Simulation summary

Compound, Symmetry, Theory, Result
RhPS, P213, r2SCAN meta-GGA, strongest infrared line 381 cm-1; strongest infrared line's intensity 410 km/mol; total infrared intensity 975 km/mol; highest polar longitudinal frequency 473 cm-1
FrCoS₂O₈, P1̄, r2SCAN+U, distance to the next valence band of its spin 0.00 eV
HfCo3Si2, P6/mmm, r2SCAN meta-GGA, interband ε2 (0.5 eV) 16; interband ε2 (0.75 eV) 20; interband ε2 (1 eV) 29; interband ε2 (1.25 eV) 34; interband ε2 (1.5 eV) 23; interband ε2 (2 eV) 19
Cd₂AcNaO₄, I4/mmm, r2SCAN meta-GGA, mean Bader charge (Na) 0.86 e; mean Bader charge (Cd) 1.18 e; mean Bader charge (Ac) 2.18 e; mean Bader charge (O) -1.35 e